Computed values

## Ti4SnSiN2 (P-6m2), neutral Si-on-Sn antisite, 32-atom cell, from the pure elements
DFT (PBEsol) results
formation enthalpy: -0.39 eV

## Cs3CdCl5 (I4/mcm), neutral Cs vacancy (10-fold site), 36-atom cell, from the pure elements
r2SCAN+D3(BJ)-ATM results
formation enthalpy: 5.90 eV

## orthorhombic Sn4As3S (#65), neutral Sn_{As} defect (site 1 of 2), 32-atom cell, from the pure elements
DFT (PBEsol) results
formation enthalpy: 0.69 eV

## monoclinic Y2Cu2Ga (#12), neutral V_{Y} defect, 35-atom cell, from the pure elements
HSE06 hybrid DFT results
remark: doubtful: it includes the strain energy of another functional's geometry
formation enthalpy: 1.73 eV

## tetragonal YScInAl (#99), neutral Y_{In} defect, 32-atom cell, from the pure elements
PET-MAD-S 1.6 (machine-learned potential) results
formation enthalpy: 1.23 eV

## rhombohedral Sb16Se3 (#166), neutral V_{Sb} defect, site 6c at 0 0 0.32, Sb-rich
r2SCAN+rVV10 results
formation enthalpy: 0.17 eV

## hexagonal Nb4InGaC2 (#187), neutral V_{C} defect, 32-atom cell, from the pure elements
HSE06 hybrid DFT results
remark: doubtful: it includes the strain energy of another functional's geometry
formation enthalpy: 2.79 eV

## rhombohedral Hf4VC5 (#166), neutral v_{Hf} defect (site 1 of 2), 30-atom cell, from the pure elements
HSE06 hybrid DFT results
remark: doubtful: it includes the strain energy of another functional's geometry
formation enthalpy: 10.59 eV

## rhombohedral copper chromium diselenide (#160), neutral V_{Cu} defect, Cu-rich
r2SCAN meta-GGA results
formation enthalpy: -0.24 eV

## rhombohedral ordered Zr0.5Ti0.5N (#166), neutral V_{N} defect, N-rich
r2SCAN meta-GGA results
formation enthalpy: 3.24 eV

## rocksalt scandium monosulphide, neutral V_{S} defect, S-rich
r2SCAN meta-GGA results
formation enthalpy: 4.26 eV

## tetragonal La5Si3 (#140), neutral V_{Si} defect, site 8h at 0.39 0.89 0, Si-rich
r2SCAN meta-GGA results
formation enthalpy: 2.62 eV